Calculated properties

TaNO in C2/m was studied in DFT (PBEsol), where its ΔE (vs. P21/c phase) equals 69.80 meV atom⁻¹.